Simulation summary

## hexagonal Th$_{5}$Sn$_{4}$ [P6$_{3}$/mcm, #193]
r2SCAN results
energy above hull (E$_{hull}$): 0.0 meV/atom
E$_{coh}$: 5.41 eV per atom
DOS at the Fermi level: 0.67 per eV per atom
γ$_{band}$: 14.31 mJ/(mol K²)
crystal density: 10.08 g/cm³
E$_{form}$ (SOC): -0.675 eV per atom

## tetragonal MnCo$_{3}$Ir$_{12}$ [P4/mmm, #123]
r2SCAN results
energy above hull (E$_{hull}$): 42 meV/atom
E$_{coh}$: 6.46 eV per atom
DOS at the Fermi level: 0.94 per eV per atom
γ$_{band}$: 35.7 mJ/(mol K²)
crystal density: 19.33 g/cm³
E$_{form}$ (SOC): -0.038 eV per atom

## AgAu5 [Amm2]
r2SCAN results
energy above hull (E$_{hull}$): 14 meV/atom
E$_{coh}$: 3.36 eV per atom
DOS at the Fermi level: 0.26 per eV per atom
γ$_{band}$: 3.60 mJ/(mol K²)
crystal density: 17.27 g/cm³
E$_{form}$ (SOC): -0.025 eV per atom

## triclinic Rh$_{4}$IrPt$_{5}$ [P$\bar{1}$, #2]
r2SCAN results
energy above hull (E$_{hull}$): 26 meV/atom
E$_{coh}$: 5.74 eV per atom
DOS at the Fermi level: 1.49 per eV per atom
γ$_{band}$: 35.0 mJ/(mol K²)
crystal density: 18.03 g/cm³
E$_{form}$ (SOC): -0.020 eV per atom

## Cs2Cu3ScF12 [C2/m]
r2SCAN results
energy above hull (E$_{hull}$): 2 meV/atom
E$_{coh}$: 4.21 eV per atom
DOS at the Fermi level: 0.10 per eV per atom
γ$_{band}$: 4.5 mJ/(mol K²)
crystal density: 4.31 g/cm³

## orthorhombic Hf$_{2}$Rh$_{5}$Sn [Pbam, #55]
r2SCAN results
energy above hull (E$_{hull}$): 0.0 meV/atom
E$_{coh}$: 6.32 eV per atom
DOS at the Fermi level: 0.43 per eV per atom
γ$_{band}$: 8.08 mJ/(mol K²)
crystal density: 13.01 g/cm³
E$_{form}$ (SOC): -0.919 eV per atom

## tetragonal AgIn$_{4}$F$_{12}$ [I4/mmm, #139]
r2SCAN results
energy above hull (E$_{hull}$): 115 meV/atom
E$_{coh}$: 3.88 eV per atom
DOS at the Fermi level: 0.08 per eV per atom
γ$_{band}$: 3.1 mJ/(mol K²)
crystal density: 4.72 g/cm³

## orthorhombic Ca$_{3}$Pd$_{2}$Sn$_{7}$ [Cmmm, #65]
r2SCAN results
energy above hull (E$_{hull}$): 54 meV/atom
E$_{coh}$: 3.65 eV per atom
DOS at the Fermi level: 0.40 per eV per atom
γ$_{band}$: 11.4 mJ/(mol K²)
crystal density: 6.29 g/cm³
E$_{form}$ (SOC): -0.539 eV per atom